DFT results

Q: What does PET-OMat-S (machine-learned potential) give for Ca2ZnP2 (I4/mmm)?
A: The cell volume (Z = 2) is 260.8 Å³.

Task: estimate the EAM (force field) result for σ-Ta2Al (P42/mnm).
Answer: cell volume 544.2 Å³ and number of atoms in the cell 30